{"formula": "Al3Cu2", "sg": "P-3m1, no. 164", "case": "(0001) biaxial strain, ε = -2%", "xc": "r²SCAN", "V/N [Å3/atom]": 14.1}
{"formula": "Y2O3", "sg": "Pmma", "xc": "r²SCAN", "formation enthalpy [eV per atom]": -3.76, "experimental value": "Y2O3 (Ia-3): formation enthalpy = -1905.3 kJ/mol (298 K)"}
{"formula": "HAuO2", "sg": "Pmn21", "xc": "PET-MAD-S 1.6 (machine-learned potential)", "remark": "doubtful: the cell's symmetry or starting geometry may have kept it from a lower structure", "V/N [Å3/atom]": 10.1}
{"formula": "B2 AgMg", "case": "+4.5% (001) biaxial strain, out-of-plane dimension fixed", "xc": "r²SCAN", "calculated band gap [eV]": 0.00, "experimental value": "unstrained AgMg (Pm-3m): band gap = 0 eV (metallic, no gap)"}